DFT (r2SCAN) run on MnNi4Ga3 (space group P4/mmm) finished: volume of the conventional unit cell (Z = 1) = 95.92 Å³
DFT (r2SCAN) run on BaNiSi2 (space group P21/m) (remark: doubtful: this method may have relaxed the cell to another structure than the given one) finished: unit cell volume = 163.9 Å³, number of formula units Z = 2, volume per atom = 20.48 Å³
TM run on TiZnGa2 (space group P4/mmm) finished: cell volume = 58.25 Å³, number of atoms in the cell = 4, volume per atom = 14.56 Å³
AM05 run on hexagonal InGaO3 finished: unit-cell volume = 115.9 Å³, number of atoms in the cell = 10, volume per atom = 11.59 Å³
r2SCAN+rVV10 run on Tl2NbI4Br2 (space group C2/m) finished: unit cell volume = 635.9 Å³, number of formula units Z = 2, volume per atom = 35.33 Å³
DFT-PBEsol run on Li2AgAl (space group Fm-3m) finished: conventional cell volume (Z = 4) = 239.1 Å³, volume per atom = 14.94 Å³
DFT (r2SCAN) run on Cs4K2Ni2O7 (space group C2/m) finished: volume of the unit cell (30 atoms) = 655.2 Å³, volume per atom = 21.84 Å³
DFT-PBEsol run on cubic perovskite CaSnO3 finished: volume of the unit cell (Z = 1) = 67.44 Å³, volume per atom = 13.49 Å³
SevenNet-l3i5+D3(BJ) (machine-learned potential) run on In6TeSSe4 (space group Cm) finished: unit-cell volume = 648.7 Å³, number of formula units Z = 2
r2SCAN+SOC run on LaSn (space group P21/m) finished: volume of the unit cell (4 atoms) = 129.0 Å³
OFR2 run on Hf3Al4B2 (space group R32) finished: conventional cell volume (hexagonal axes) = 405.4 Å³, number of formula units Z = 3
PET-OMat-S (machine-learned potential) run on YNiGe2 (space group R-3m) finished: unit cell volume (hexagonal axes) = 214.0 Å³, number of formula units Z = 3